First-principles data

LiSbO3 [Pnna]
functional: r2SCAN
ν of the strongest IR band: 588 1/cm
integrated intensity of the strongest infrared absorption band: 501 km/mol
total IR intensity: 3328 km/mol
highest polar longitudinal optical phonon frequency: 792 1/cm

Ni2CoGe [I4/mmm]
functional: r2SCAN
Co–Co nearest-neighbor distance: 2.49 Å
minimum Ni–Ge interatomic distance: 2.49 Å

NaCuIn$_{2}$Se$_{4}$ [I-42m], keeping the AgCuIn$_{2}$Se$_{4}$ lattice
functional: HSE06
calculated bandgap energy: 1.16 eV

Pa$_{2}$O$_{4}$F [R-3m]
functional: r2SCAN
DOS at E$_{F}$: 0.39 per eV per atom

P6/mmm YCu5(10-10) on P63mc GaN(10-10)
functional: r2SCAN+rVV10 with HSE06 band edges
remark: this method failed a lab check: a barrier's change between two metals on one substrate
n-SBH: 0.826 eV
p-SBH: 2.37 eV

YZr$_{4}$O$_{9}$ [P1]
functional: r2SCAN with independent particles and HSE06's gap
difference in optical absorption threshold between polarizations: 0.16 eV
independent-particle electronic dielectric constant: 6.30
theoretical maximum solar cell efficiency for a film 30 nm thick: 11.7 %
abs. coeff. (589 nm): 12.50 per μm

zinc-blende BN(110)/cubic ZrO$_{2}$(110) heterojunction
functional: r2SCAN+rVV10 with HSE06 band edges
valence band step from ZrO$_{2}$ to BN: 1.35 eV
conduction band step from ZrO$_{2}$ to BN: 2.15 eV

AgIn$_{4}$ [I4/mmm]
functional: r2SCAN
remark: doubtful
mean density of states in a window of roughly ±0.4 eV centred on E$_{F}$: 0.380 states/eV per atom

AgSi$_{2}$BO$_{6}$ [C2/c], 300 K
functional: r2SCAN
median group velocity of heat-carrying phonons along the direction of highest thermal conductivity: 3.7 km s⁻¹
median lifetime of the phonons responsible for heat conduction along the easiest heat-flow direction: 1.2 ps

amorphous Ta2O5, Eu on Ta's site
functional: HSE06
remark: this method missed its lab check; a learned potential made the glass
spread (1σ) across sites of the vertical defect level above E$_{v}$ for charge 0 to -1: 0.10 eV
spread (1σ) across sites of the vertical defect level above E$_{v}$ for charge -2 to -3: 0.17 eV
spread (1σ) across sites of the vertical defect level above E$_{v}$ for charge -3 to -2: 0.24 eV

TaNiSi3 [P2/m]
functional: PBEsol
average of the 14 shortest interatomic distances from the Ta site: 2.907 Å

Rb2CdSnTe4 [I-42m]
functional: r2SCAN+rVV10
calculated min. direct gap (incl. SOC): 1.32 eV

Si$_{1-x}$Ge$_{x}$ (x = 0.6875)/Ge heterojunction on Si(001)
functional: HSE06 + SOC
conduction band step from Si$_{0.3125}$Ge$_{0.6875}$ to Ge: 0.145 eV
valence band step from Ge to Si$_{0.3125}$Ge$_{0.6875}$: -0.341 eV
calculated band gap E$_{g}$ of Si$_{0.3125}$Ge$_{0.6875}$: 0.651 eV
calculated band gap E$_{g}$ of Ge: 0.455 eV

PbMgS2 [P3m1]
functional: optB86b-vdW
effective mass of electrons: 0.50 m_0

trigonal dichromium trisulfide, 300 K
functional: r2SCAN
upper cut-off frequency enclosing 50% of the integrated spectral thermal conductivity κ(ω): 76 1/cm
upper cut-off frequency enclosing 90% of the integrated spectral thermal conductivity κ(ω): 142 1/cm

HfAlS [P4/nmm]
functional: PBEsol
formation enthalpy: -0.96 eV per atom

Na3Ca2PuO6 [C2/m]
functional: r2SCAN+U
occupation n_6d per Pu atom: 1.7
occupied Pu 6d band centre relative to the VBM: -2.91 eV
occupation n_5f per Pu atom: 4.6
occupied Pu 5f band centre relative to the VBM: -1.48 eV
occupation n_2p per O atom: 5.1
occupied O 2p band centre relative to the VBM: -1.90 eV

Tm$_{3}$Mg$_{2}$Al$_{2}$ [Cmmm]
functional: r2SCAN
remark: 4f levels left out
calculated bandgap energy: 0.00 eV

Hf$_{4}$C$_{3}$As [P6$_{3}$/mmc]
functional: r2SCAN
bandgap calculated with spin–orbit coupling (SOC): 0.00 eV

Cd$_{3}$ZnSTe$_{3}$ [P3m1]
functional: LDA
effective mass of electrons: 0.06 m_0

CaSc$_{2}$Co$_{9}$ [R-3m]
functional: r2SCAN
magnetization: 0.93 T
spin polarization at E$_{F}$: -58 %

Ba2AgBi2 [C2/m]
functional: r2SCAN+rVV10
interband contribution to ε$_{2}$ at 3 eV: 10
interband contribution to ε$_{2}$ at 5 eV: 5.6

CaCu$_{4}$Al$_{6}$ [P-6m2]
functional: r2SCAN
CIELAB lightness L*: 84
a* value: 2
CIE 1976 b* coordinate: 0.00
CIELAB chroma: 2

Fe$_{2}$Pd$_{8}$Ag [C2/m]
functional: r2SCAN
cell volume per atom: 14.8 Å³/atom